Simulation summary

formula	space group	functional	result
rhombohedral NbB$_2$	R-3m	PBEsol	elastic constant C13 108.2 GPa; elastic constant C33 687.8 GPa; elastic constant C44 176.8 GPa; Poisson's ratio (Hill average) 0.256; longitudinal speed of sound in a polycrystal 8.412 km/s; transverse speed of sound in a polycrystal 4.817 km/s
tetragonal TiCu$_3$	P4/mmm	BEEF-vdW	elastic constant C13 109.9 GPa; elastic constant C33 143.8 GPa; elastic constant C44 78.51 GPa; Poisson's ratio (Hill average) 0.363; longitudinal speed of sound in a polycrystal 4.683 km/s; transverse speed of sound in a polycrystal 2.172 km/s
hexagonal InVSe$_2$	P-6m2	HSE06	elastic constant C13 11.87 GPa; elastic constant C33 92.13 GPa; elastic constant C44 12.73 GPa; Poisson's ratio (Hill average) 0.271; longitudinal speed of sound in a polycrystal 3.744 km/s; transverse speed of sound in a polycrystal 2.098 km/s
tetragonal CaRuSi$_2$	P4/mmm	PBEsol	elastic constant C13 91.04 GPa; elastic constant C33 188.8 GPa; elastic constant C44 69.16 GPa; Drude plasma energy (mean over directions) 3.856 eV; Drude plasma energy (in the basal plane) 3.833 eV; Drude plasma energy (along c) 3.901 eV
hexagonal ScS	P6$_3$/mmc	r2SCAN	elastic constant C13 79.27 GPa; elastic constant C33 202.1 GPa; elastic constant C44 87.62 GPa; Poisson's ratio (Hill average) 0.235; longitudinal speed of sound in a polycrystal 7.401 km/s; transverse speed of sound in a polycrystal 4.357 km/s
rhombohedral PbCd$_5$Te$_6$	R3	PBEsol	elastic constant C13 30.09 GPa; elastic constant C33 36.27 GPa; elastic constant C44 8.72 GPa; Poisson's ratio (Hill average) 0.400; longitudinal speed of sound in a polycrystal 2.761 km/s; transverse speed of sound in a polycrystal 1.129 km/s
tetragonal VTa$_2$Mo	P4/mmm	PBEsol	elastic constant C13 164.7 GPa; elastic constant C33 331.7 GPa; elastic constant C44 31.95 GPa; Drude plasma energy (mean over directions) 7.610 eV; Drude plasma energy (in the basal plane) 7.580 eV; Drude plasma energy (along c) 7.670 eV
NaIrS2	R3m	PBEsol	elastic constant C13 43.68 GPa; elastic constant C33 90.58 GPa; elastic constant C44 11.63 GPa; Poisson's ratio (Hill average) 0.338; longitudinal speed of sound in a polycrystal 4.207 km/s; transverse speed of sound in a polycrystal 2.083 km/s